Simulation summary

When the (11-20) surface of Sr3CaRhO6 (space group R-3c) (ending in 2 Sr over 2 O) is calculated with r2SCAN, the isotropic part of the surface stress tensor (positive for tension) is 0.4 N/m.

When LaPS (001) (space group Pnma) (S-terminated, with S and La beneath) is calculated with r2SCAN, the isotropic part of the surface stress tensor (positive for tension) is 2.3 N/m.